Simulation summary

r2SCAN predicts that ScTiP₂ (P4/mmm, tetragonal) has a heat of formation of -1.42 eV atom⁻¹. r2SCAN predicts that Ni₉Ge₄B₂ (I-42m, tetragonal) has a heat of formation of -0.28 eV atom⁻¹. r²SCAN+rVV10 gives NaHfTe₂ (P-3m1, trigonal) a heat of formation of -1.00 eV atom⁻¹. r2SCAN predicts that HfFe₃Ge₂ (P6₃/mmc, hexagonal) has a heat of formation of -0.24 eV atom⁻¹. HSE06 gives VB3 (R-3m) (remark: doubtful: it includes the strain energy of another functional's geometry) a heat of formation of -0.56 eV atom⁻¹. r²SCAN+rVV10 predicts that In₁₁S₁₆ (P-4m2, tetragonal) has a heat of formation of -0.75 eV atom⁻¹. mBEEF predicts that Sc₄Ir₂CoNi (R-3m, rhombohedral) ((1,1) superlattice) (remark: doubtful: it includes the strain energy of another functional's geometry) has a heat of formation of -0.75 eV atom⁻¹. r2SCAN gives La3Cu3Au (Imm2) a heat of formation of -0.34 eV atom⁻¹. HSE06 gives NbRh₂Al (Fm-3m, cubic) a heat of formation of -0.82 eV atom⁻¹. r2SCAN predicts that TaCoAg₂Al₄ (P4/mmm, tetragonal) (remark: doubtful: it includes the strain energy of another functional's geometry) has a heat of formation of -0.12 eV atom⁻¹. r²SCAN+rVV10 predicts that CdZn₃Te₄ (I-42m, tetragonal) has a heat of formation of -0.52 eV atom⁻¹. r²SCAN+rVV10 gives RhNb5Te12 (C2/m) a heat of formation of -0.48 eV atom⁻¹.